{"formula": "chalcopyrite copper indium sulfide", "xc": "DFT-r2SCAN", "volume of the unit cell [Å³]": 339.4, "number of atoms in the cell": 16}
{"formula": "CuPdMgGe", "sg": "F-43m, No. 216", "xc": "DFT (LDA)", "volume of the unit cell [Å³]": 224.9, "number of formula units Z": 4}